DFT results

Formula  Space group  System  Method  Remark  Result
Fm-3m SrS(100)/F-43m TiNiSn(100) interface  -  -  r2SCAN+rVV10 with HSE06 band edges  -  valence-band offset (SrS minus TiNiSn) -2.64 eV; conduction-band offset (SrS minus TiNiSn) 0.181 eV
BaGeSe4Sr  P21/m, no. 11  -  r2SCAN+rVV10  -  V/N 29.5 Å^3/atom
AcCa2LiSe4  P2/m, no. 10  -  r2SCAN+rVV10  -  electron density-of-states effective mass 0.66 m0; effective density of states in the conduction band at room temperature 1.4e+19 per cm³; energy distance from the lowest conduction band to the next 1.82 eV; hole effective mass 1.1 m0; mdh* 1.3 m0; effective density of states for holes at room temperature 3.9e+19 per cm³
Ge3Hf3Ni  C2/m, no. 12  -  DFT-r2SCAN  -  E_f -0.72 eV per atom
AgCuIn2Se4  I-42m, no. 121  -  r2SCAN + spin-orbit coupling  The undoped crystal's own electrons and holes change the coefficient by 10 μV/K or more up to 10¹⁹ per cm³ at 300 K, up to 10²⁰ at 600 K and up to 10²⁰ at 900 K, and the second set's often at heavier doping and lower temperature too. Those values, of which some even have their sign reversed, hang on the gap, and on giving electrons and holes the same relaxation time. r2SCAN usually makes a gap too narrow. HSE06 gives these bands a gap of 0.59 eV  intrinsic thermopower at room temperature with a scattering rate proportional to the density of states -51 μV/K; intrinsic thermopower at 600 K with a scattering rate proportional to the density of states -35 μV/K; intrinsic thermopower at 900 K with a scattering rate proportional to the density of states -31 μV/K
strontium dichromate  P42/nmc, no. 137  -  DFT-r2SCAN  -  Vzz at the Sr nucleus 6.04 ×10²¹ V/m²; (Vxx − Vyy)/Vzz at the Sr site 0.13; magnitude of the Sr quadrupole coupling constant 44.5 MHz; highest zero-field quadrupole resonance frequency of the Sr nuclei 7.41 MHz
S10Sn3V2  C2/m, no. 12  2D sheet, 2 ML  rVV10  -  valence band maximum below the vacuum level 6.27 eV
Bi2CaFeO6  R3, no. 146  -  r2SCAN+U and HSE06  -  ε(0) 32.3
AlCuV2  P4/mmm, no. 123  -  DFT-r2SCAN  -  density of electronic states at εF 0.45 per eV per atom
Ca2Fe(PO4)2·4H2O  P-1  -  r2SCAN+U  -  elastic stiffness C45 2.3 GPa; elastic stiffness C46 -6.8 GPa; elastic stiffness C56 -0.2 GPa
Y3Rh4Zn4  Immm  -  DFT-r2SCAN  -  ħω_p 3.56 eV; vF,rms 4.56 ×10⁵ m/s; resistivity–mean free path product (ρλ) 19.2 ×10⁻¹⁶ Ω m²; plasma frequency along the direction where it is lowest 2.85 eV; maximum plasma energy ħω_p 4.22 eV; ρλ product along the best axis 13.5 ×10⁻¹⁶ Ω m²
H3NO6Sr2  P-62m, no. 189  interstitial O  DFT-HSE06  -  transition level ε(+/0) measured from the VBM 1.00 eV; transition level ε(+/0) measured down from the CBM 3.75 eV; transition level ε(0/2−) measured from the VBM 3.56 eV; transition level ε(0/2−) measured down from the CBM 1.18 eV
Al2FeGe  P42/mnm, no. 136  double counting: fixed, kelvin: 600  PBEsol+DMFT at 600 K with a fixed double counting  -  magnetic-ion PDOS normalized to the total DOS at the poorer DMFT gap edge (0 when the gap is absent or determined by a wide band) 0.00 %
Pt5Cu3  Cmmm  -  DFT-HSE06  without LO-TO splitting  ω_max(Γ) 216 1/cm
Ti4CrN4  I4/m  -  DFT-PBEsol  -  V/N 9.8 Å^3/atom
Ba3O5V  P4/ncc, no. 130  -  r2SCAN+U  -  bulk modulus B0 66 GPa